With DFT (r2SCAN), we obtain for orthorhombic BaSn₄Bi intermetallic (Immm, No. 71) a small-sphere absorption in water over the 400–700 nm range of 13 μm²/μm³ and a small-sphere absorption in water over the 700–1350 nm range of 3.4 μm²/μm³.

With DFT (r2SCAN), we obtain for the Sr_{Zr}-Y_{Zr} associate in m-zirconia a metastable ε(-3/-2) − E_v of 0.56 eV.

Calculations on a chemically disordered alloy of NiW₀.₈₇₅Mo₀.₁₂₅O₄ (P2/c, No. 13) with r²SCAN+U yield an average first-neighbour W–O interatomic distance of 1.94 Å and an average first-neighbour Mo–O interatomic distance of 1.94 Å.

Calculations on SrAuZn2Al (Imm2) with DFT (r2SCAN) yield a stiffness coefficient c11 of 99.6 GPa, a stiffness coefficient c12 of 35.6 GPa, a stiffness coefficient c13 of 64.3 GPa, a stiffness coefficient c22 of 103 GPa, a stiffness coefficient c23 of 54.9 GPa and a stiffness coefficient c33 of 96.1 GPa.

Calculations on hexagonal Pr₅Ge₃C (P6₃/mcm, No. 193) with DFT (r2SCAN) yield an electric field gradient V_zz at Ge of 10.0 ×10²¹ V/m², a quadrupole asymmetry parameter for germanium of 0.11, a size of the Ge NMR quadrupolar coupling C_Q of 47.5 MHz, a position of the highest-frequency peak in the germanium NQR spectrum of 7.90 MHz, an electric field gradient V_zz at C of -1.26 ×10²¹ V/m² and a quadrupole asymmetry parameter for carbon of 0.00.

With r²SCAN+U, we obtain for triclinic Sr₂Cr₃O₈ (strontium chromium oxide) (P1̄, No. 2) an rms vibrational amplitude of strontium along a single axis at T = 298 K of 0.081 Å, an rms vibrational amplitude of chromium along a single axis at T = 298 K of 0.069 Å and an rms vibrational amplitude of oxygen along a single axis at T = 298 K of 0.084 Å.

Calculations on Se substituting for Bi in RbMgBi (P4/nmm) (1 in 8) with TM yield a theoretical widest band gap in the vicinity of the Fermi level of 0.441 eV and a theoretical energy of the lowest unoccupied state relative to the highest occupied state of 0.000 eV.

Calculations on the (010) facet of monoclinic FeBi₂F₈ (iron bismuth fluoride) (C2/m, No. 12) (11.0 Å film) with DFT (PBEsol) yield a maximum local spin moment of 3.442 μB.